r²SCAN run on A-La₂O₃, Al substituting for La neighboring interstitial O finished: metastable transition level above valence band (0/-1) = 1.55 eV, metastable transition level above valence band (-1/-2) = 0.89 eV
r²SCAN run on SrCo2AsP (space group I4mm) finished: electrons per atom (filled shells, Co 3d) = 8.0, band centre from the Fermi level (filled shells, Co 3d) = -2.12 eV, electrons per atom (filled shells, As 4s) = 1.7, band centre from the Fermi level (filled shells, As 4s) = -11.86 eV, electrons per atom (filled shells, As 4p) = 4.0, band centre from the Fermi level (filled shells, As 4p) = -4.04 eV
r²SCAN+rVV10 run on CdZnSe₂(101̄2) surface (space group P3m1), terminated by a half-occupied layer of Zn, with Se beneath, from the bulk band edges finished: surface electron affinity = 4.88 eV
r²SCAN run on ScHfIn₂ (space group P4/mmm) finished: reflectance (450 nm) = 47 %, reflectance (550 nm) = 46 %, reflectance (633 nm) = 47 %, reflectance (650 nm) = 47 %